At the DFT-r2SCAN level, Te in place of Si at the interface of TiSi(010) on Si(110) (1.59×10¹⁴ per cm²) (remark: the contact is strongly strained; an idealized interface; this method failed its lab check) shows a segregation energy from bulk Si of -2.53 eV, a segregation energy from bulk TiSi of -2.85 eV and a dopant energy difference (TiSi interior minus Si interior) of 0.32 eV.

At the DFT-r2SCAN level, As in place of Si at the interface of CoSi2(001) on Si(001), with half a plane of Co (0.84×10¹⁴ per cm²) (remark: a nearly equal site gives another shift; the contact is strongly strained; the reference site may not be converged; an idealized interface; this method failed its lab check) shows a segregation energy from bulk Si of -0.68 eV and a segregation energy from bulk CoSi$_2$ of -0.97 eV.